DFT results

We ran r²SCAN+rVV10 on Cs3Pu3SbSe8 in R-3m and found that its average Bader volume of Cs is 38.6 Å^3, its average Bader volume of Pu is 21.3 Å^3, its average Bader volume of Sb is 22.3 Å^3 and its average Bader volume of Se is 37.3 Å^3.
When HgCrCl3 in R-3 is calculated with r²SCAN+U+rVV10, the average Bader volume of Hg is 39.8 Å^3, the average Bader volume of Cr is 9.0 Å^3 and the average Bader volume of Cl is 26.3 Å^3.
We ran r2SCAN on Sr(AsF6)2 in I-42d and found that its average Bader volume of Sr is 16.8 Å^3, its average Bader volume of As is 5.0 Å^3 and its average Bader volume of F is 15.5 Å^3.
When La2AsSe in I4_1/amd is calculated with r²SCAN+rVV10, the average Bader volume of La is 23.2 Å^3, the average Bader volume of As is 35.3 Å^3 and the average Bader volume of Se is 33.3 Å^3.
We ran r2SCAN on Ca4ScSn3 in I4/mcm and found that its average Bader volume of Ca is 16.2 Å^3, its average Bader volume of Sc is 14.8 Å^3 and its average Bader volume of Sn is 51.3 Å^3.
We ran r2SCAN on Sc6Sb3As2Te in C2/m and found that its average Bader volume of Sc is 11.9 Å^3, its average Bader volume of Sb is 37.3 Å^3, its average Bader volume of As is 32.5 Å^3 and its average Bader volume of Te is 36.3 Å^3.
We ran r²SCAN+rVV10 on Y2Se3 in P2_1/m and found that its average Bader volume of Y is 15.4 Å^3 and its average Bader volume of Se is 37.8 Å^3.
We ran r²SCAN+U on Be2CoCl6 in C2/c and found that its average Bader volume of Be is 1.8 Å^3, its average Bader volume of Co is 12.8 Å^3 and its average Bader volume of Cl is 31.4 Å^3.
We ran r2SCAN on Ni2CoTe2 in Ibam and found that its average Bader volume of Ni is 12.6 Å^3, its average Bader volume of Co is 11.4 Å^3 and its average Bader volume of Te is 22.1 Å^3.
We ran r2SCAN on Th5Pb4 in P6_3/mcm and found that its average Bader volume of Th is 28.1 Å^3 and its average Bader volume of Pb is 34.3 Å^3.
When BaAgSi2 in Cmcm is calculated with r2SCAN, the average Bader volume of Ba is 25.7 Å^3, the average Bader volume of Ag is 21.1 Å^3 and the average Bader volume of Si is 23.2 Å^3.
When Cs2LiNd(BO3)2 in Pbcm is calculated with r2SCAN, the average Bader volume of Cs is 31.7 Å^3, the average Bader volume of Li is 3.0 Å^3, the average Bader volume of Nd is 17.0 Å^3, the average Bader volume of B is 1.6 Å^3 and the average Bader volume of O is 16.6 Å^3.
When SrPo in Fm-3m is calculated with r²SCAN+rVV10, the average Bader volume of Sr is 21.3 Å^3 and the average Bader volume of Po is 57.7 Å^3.
We ran r2SCAN on TiSn2O4 in P42/mbc and found that its average Bader volume of Ti is 6.9 Å^3, its average Bader volume of Sn is 23.2 Å^3 and its average Bader volume of O is 13.6 Å^3.
We ran r2SCAN on Sr2AuN in Cmcm and found that its average Bader volume of Sr is 19.4 Å^3, its average Bader volume of Au is 34.1 Å^3 and its average Bader volume of N is 21.1 Å^3.
When TmFe2Ge2 in I4/mmm is calculated with r2SCAN, the average Bader volume of Tm is 15.3 Å^3, the average Bader volume of Fe is 13.4 Å^3 and the average Bader volume of Ge is 19.7 Å^3.